First-principles data

crystal  space group  system  method  result
Pb2CdSnSe4  R-3m  -  DFT (PBEsol)  computed electronic gap between occupied and empty levels 0.096 eV; computed largest gap near E_F 0.216 eV
AgZnNi2F8  C2/m  at 300 K  r²SCAN+U  lattice thermal conductivity 4.5 W m⁻¹ K⁻¹; isotope-pure lattice thermal conductivity (LTC) 4.5 W m⁻¹ K⁻¹; lattice thermal conductivity at a crystallite size of 100 nm 3.8 W m⁻¹ K⁻¹; phonon thermal diffusivity 1.5 mm²/s; heat capacity at constant volume (C_v) 2.96 MJ/(m³ K); heat-capacity-weighted anharmonic linewidth (% of frequency) 3.4
UCdBa₂O₆  Fm3̄m, No. 225  -  DFT (r2SCAN)  elastic shear modulus 49.4 GPa; Young's modulus (Y) 129 GPa; Poisson's ratio 0.31; crystallographic density D_x 7.40 g/cc; inverse volume compressibility 115 GPa; elastic anisotropy (universal index) 0.03
ScNbNi2Sn2  I-42d  -  DD-RSH-CAM with spin-orbit coupling  computed energy by which the lowest direct gap exceeds the band gap with the DD-RSH-CAM functional 0.00 eV
RuCr₅V₆  Immm, No. 71  -  DFT (r2SCAN)  n(V 3d) per atom summed over filled states 3.9; centroid of the occupied V 3d PDOS (E_F = 0) -1.70 eV; n(Cr 3d) per atom summed over filled states 5.2; centroid of the occupied Cr 3d PDOS (E_F = 0) -1.65 eV; n(Ru 4d) per atom summed over filled states 7.3; centroid of the occupied Ru 4d PDOS (E_F = 0) -3.16 eV
Hg₄Se₃S  Amm2, No. 38  P = 1 GPa  DFT (r2SCAN)  lattice parameter along the a axis 4.332 Å; unit-cell edge length b 10.54 Å; cell length c 10.35 Å; crystallographic density D_x 7.534 g/cc; mean nearest-neighbor separation 2.587 Å; minimum first-shell distance around S 2.524 Å
Cu₂Na₂Si₄O₁₁  P1̄, No. 2  -  DFT (r2SCAN)  DOS effective mass m_d* of the conduction band 12 m_e; effective conduction band density of states (300 K) 1.1e+21 cm⁻³; energy difference from the first conduction band to the next with the same spin 2.00 eV; effective hole mass 4.8 m_e; valence band DOS mass 8.8 m_e; hole effective density of states (Nv) at room temperature 6.6e+20 cm⁻³
Cd3STe2  Imm2  -1% biaxial strain in the (001) plane  DFT (PBEsol)  lowest optical phonon frequency at Γ (imaginary shown as negative) 26.78 1/cm